Simulation summary

Compound; Space group; Method; Remark; Result
orthorhombic cesium lithium germanide Cs₃LiGe₄; Cmcm; r²SCAN; -; magnetic moment per formula unit 0.00 μB
Ba2ZnReO6; Fm-3m; r²SCAN; -; net magnetic moment 1.0 μB per formula unit
TaVSn2Se8; P-1; r2SCAN+rVV10; another spin order may be lower; net moment per formula unit 1.82 μB
monoclinic manganese ruthenium selenide MnRu₂Se₅; C2/m; r2SCAN+rVV10; the magnetic order is undecided; net magnetic moment 3.00 μB/formula unit